{"formula": "NiHfF6", "sg": "Fm-3m", "xc": "r2SCAN+U", "net magnetization [μB per atom]": 0.0}
{"formula": "tetragonal Ti3Ge(110) deposited on orthorhombic disilicon dinitride oxide (110)", "xc": "r2SCAN+rVV10 with HSE06 band edges", "remark": "this method failed a lab check: a barrier's change between two metals on one substrate", "n-type SBH [eV]": 3.22, "p-type SBH [eV]": 3.43}